We ran PBE+D3 on Li4NH in I41/a and found that its volume of the unit cell is 225.3 Å³ and its number of atoms in the cell is 24.
We ran r2SCAN meta-GGA on cubic TaNbWMn in No. 216 and found that its volume of the conventional unit cell (Z = 4) is 251.5 Å³.
We ran DFT (PBEsol) on ZrFeS2 in Pmma (remark: not the ground state) and found that its cell volume V (Z = 2) is 123.7 Å³ and its volume per atom is 15.46 Å³.
We ran WC on Li2ZnSiS2Te2 in C2 and found that its unit-cell volume (Z = 2) is 366.6 Å³.
We ran DFT (PBEsol) on rhombohedral Mg4PdZn2 in No. 166 and found that its volume of the conventional unit cell (hexagonal axes, Z = 3) is 382.7 Å³ and its volume per atom is 18.23 Å³.
When B1 KI is calculated with DFT (PBEsol), the unit cell volume (Z = 4) is 340.6 Å³.
We ran r2SCAN meta-GGA on cubic MnPd2Cu in No. 225 and found that its volume of the conventional unit cell is 224.6 Å³, its number of atoms in the cell is 16 and its volume per atom is 14.04 Å³.
We ran PW91 on wurtzite SiGe in P63mc and found that its unit cell volume (4 atoms) is 89.30 Å³.
We ran DFT (PBE) on Ag in Fm-3m and found that its cell volume V (4 atoms) is 71.33 Å³ and its volume per atom is 17.83 Å³.
When trigonal ScAlSb2 in No. 156 is calculated with DFT-LDA, the volume of the unit cell (Z = 1) is 124.5 Å³.
When orthorhombic BaY2ZnO5 in No. 62 is calculated with HSE06+D3, the unit cell volume is 481.7 Å³ and the number of formula units Z is 4.
When trigonal ThZn2C2 in No. 164 is calculated with r2SCAN meta-GGA, the cell volume (5 atoms) is 71.25 Å³.
We ran TPSS on tetragonal ordered Mg0.25Zn0.75O in No. 121 and found that its cell volume (16 atoms) is 193.3 Å³ and its volume per atom is 12.08 Å³.
When AlGaN2 in P4/mmm is calculated with PBE+D3, the unit-cell volume (4 atoms) is 36.08 Å³.
When cubic Ni4N in No. 221 is calculated with r2SCAN meta-GGA, the unit-cell volume is 50.60 Å³ and the number of atoms in the cell is 5.
When tetragonal Hf5BN4 in No. 87 is calculated with r2SCAN meta-GGA, the cell volume is 240.4 Å³, the number of atoms in the cell is 20 and the volume per atom is 12.02 Å³.
When tetragonal Ba4Hf3ZrO12 in No. 123 is calculated with DFT (PBEsol), the volume of the conventional unit cell is 288.7 Å³ and the number of formula units Z is 1.
When monoclinic Si3B2O6(BO3)2 in No. 5 is calculated with DFT (PBE), the unit cell volume (Z = 2) is 1074 Å³ and the volume per atom is 28.27 Å³.
When hexagonal Zr5ZnSn3 in No. 193 is calculated with DFT (PBE), the volume of the conventional unit cell is 386.8 Å³, the number of formula units Z is 2 and the volume per atom is 21.49 Å³.
When hexagonal Co4AlSi in No. 187 is calculated with DFT (PBEsol) (remark: doubtful), the cell volume (Z = 1) is 63.80 Å³ and the volume per atom is 10.63 Å³.
When tetragonal RhGa2In in No. 119 is calculated with SCAN, the cell volume V is 129.7 Å³ and the number of atoms in the cell is 8.
When hexagonal UB2 in No. 191 is calculated with MACE-MPA-0 (a learned potential that was trained on PBE), at its own relaxed structure and not DFT's, the unit-cell volume is 32.82 Å³ and the number of atoms in the cell is 3.
When zinc blende SrO in No. 216 is calculated with PBEsol+D3, the cell volume V is 167.4 Å³ and the number of atoms in the cell is 8.
When Y2C electride in R-3m is calculated with optPBE-vdW, the conventional cell volume (hexagonal axes, 9 atoms) is 207.0 Å³.
When rhombohedral Na3Ce3TiS8 in No. 166 is calculated with r2SCAN meta-GGA, the cell volume (hexagonal axes, Z = 3) is 1122 Å³.
When tetragonal La2Co3AuSi4 in No. 115 is calculated with SevenNet-0 (machine-learned potential), the unit cell volume is 169.4 Å³ and the number of formula units Z is 1.
We ran PET-OMat-S (machine-learned potential) on In2GaSb3 in P3m1 and found that its unit cell volume (6 atoms) is 206.5 Å³ and its volume per atom is 34.41 Å³.
When rhombohedral Ba6CoSc2Ta3O18 in No. 166 is calculated with r2SCAN+rVV10, the cell volume V (hexagonal axes, 90 atoms) is 1256 Å³ and the volume per atom is 13.96 Å³.
When tetragonal RuIrO4 in No. 109 is calculated with r2SCAN meta-GGA, the cell volume V (Z = 4) is 252.0 Å³.
We ran r2SCAN meta-GGA on orthorhombic GaAl2As2Sb in No. 44 and found that its volume of the unit cell (Z = 2) is 297.8 Å³ and its volume per atom is 24.82 Å³.
We ran WC on InSe in I4/mcm and found that its unit-cell volume (16 atoms) is 427.7 Å³ and its volume per atom is 26.73 Å³.
We ran SevenNet-l3i5 (machine-learned potential) on cubic Co2SiO4 in No. 227 and found that its cell volume (Z = 8) is 554.3 Å³.